Calculated properties

| Crystal | Space group | Theory | EFG V$_{zz}$ (Cl) [×10²¹ V/m²] | Chlorine electric field gradient (EFG) asymmetry parameter | Magnitude of e²qQ/h at the Cl site [MHz] | Frequency of the uppermost Cl NQR line [MHz] |
|---|---|---|---|---|---|---|
| C10H7ClN2 | P21/c | r2SCAN+rVV10 | 34.0 | 0.11 | 67.2 | 33.7 |